Calculated properties

Formula	Space group	Method	Remark	Result
orthorhombic Nb	Cccm	OFR2	-	conventional cell volume (12 atoms) 217.3 Å³
Cs2NaGdH6	Fm-3m	DFT (r2SCAN)	-	conventional cell volume (Z = 4) 803.2 Å³
Ca2NiN2	C2/m	DFT (PBEsol)	-	conventional cell volume (20 atoms) 293.6 Å³
La6PtAg	I4/mmm	DFT (r2SCAN)	-	conventional cell volume (Z = 2) 512.5 Å³; volume per atom 32.03 Å³
rhombohedral ordered Sn0.5Si1.5GeC	R3m	rev-vdW-DF2	-	conventional cell volume (hexagonal axes, 24 atoms) 387.9 Å³; volume per atom 16.16 Å³
breithauptite (SbNi)	-	DFT (PBE)	-	conventional cell volume 71.32 Å³; number of atoms in the cell 4
tetragonal CaRh2GaP	I4mm	DFT (r2SCAN)	-	conventional cell volume (10 atoms) 169.0 Å³
monoclinic Cd4S3Te	Cm	N12	-	conventional cell volume 432.9 Å³; number of formula units Z 2
Cr2CSn	P63/mmc	SevenNet-0 (machine-learned potential)	-	conventional cell volume 101.7 Å³; number of formula units Z 2
Be8Ni8Cr14UO40	P2/m	DFT (r2SCAN)	-	conventional cell volume (Z = 1) 685.1 Å³; volume per atom 9.650 Å³
monoclinic K2Ga2S2TeSe	Pm	DFT (r2SCAN)	-	conventional cell volume 258.2 Å³; number of formula units Z 1; volume per atom 32.28 Å³
FeSe	P4/nmm	rev-vdW-DF2	doubtful	conventional cell volume (Z = 2) 72.61 Å³